DFT results

r²SCAN predicts that the (001) surface of monoclinic Cu3BaSb2 (space group C2/m, no. 12) has an energy of adsorption of H2O (r²SCAN meta-GGA) of -0.79 eV, an energy of adsorption of NH3 (r²SCAN meta-GGA) of -0.71 eV and an E_ads(H2O) − E_ads(NH3) (r2SCAN) of -0.082 eV.